Zr4TlC3 (zirconium thallium carbide) [R-3m] by phonons alone in PBEsol, at 300 K => mean free path of electrons at 300 K 13.0 nm
SrOs2Si2 (strontium osmium silicide) [I4/mmm] by phonons alone in PBEsol, at 300 K => mean free path of electrons at 300 K 8.1 nm
intermetallic Na2MgIn3 [P4/mmm] by phonons alone in PBEsol, at 300 K => mean free path of electrons at 300 K 10.5 nm
BaRh2Ge2 [I4/mmm] by phonons alone in PBEsol, at 300 K => mean free path of electrons at 300 K 14.7 nm
intermetallic Rb2Au2Cd [Immm] by phonons alone in PBEsol, at 300 K => mean free path of electrons at 300 K 12.6 nm
cubic antiperovskite La3AlN by phonons alone in PBEsol, at 300 K => mean free path of electrons at 300 K 5.9 nm
I2 La2 P1 [P-3m1] by phonons alone in PBEsol, at 300 K => mean free path of electrons at 300 K 8.6 nm
intermetallic PtCdIn [I4/mmm] by phonons alone in PBEsol, at 300 K => mean free path of electrons at 300 K 14.1 nm